1. GdO4Sr2 (space group Pbam, #55): MACE-MPA-0 (machine-learned potential) unit cell volume 232.6 Å³, number of formula units Z 2, volume per atom 16.62 Å³
2. Nb2S8TiW (space group Cm, #8): MACE-MPA-0 (machine-learned potential) unit cell volume (24 atoms) 536.0 Å³
3. Co2LaLiO5 (space group P21/m, #11): r2SCAN meta-GGA volume of the conventional unit cell 381.2 Å³, number of atoms in the cell 36
4. Pb2TeO2F4 (space group C2/m): r2SCAN+rVV10 volume of the unit cell (36 atoms) 634.0 Å³, volume per atom 17.61 Å³